Calculated properties

CdI2-type tin diselenide, temperature: 600, bands: hse06, doping: 19 by Boltzmann transport at a constant relaxation time (r2SCAN's bands fitted to HSE06's, with spin-orbit coupling) → Seebeck coefficient with 10¹⁹ electrons per cm³ at 600 K from the bands alone -392 μV/K, conductivity mass with 10¹⁹ electrons per cm³ at 600 K 0.31 mₑ, complexity factor with 10¹⁹ electrons per cm³ at 600 K 6.3, peak power factor with electrons at 600 K for 10 fs 40.9 μW/(cm K²), peak power factor with electrons at 600 K for 10 fs along the best axis 48.6 μW/(cm K²), ratio of the best axis's peak power factor with electrons at 600 K to the worst axis's at that doping 2.0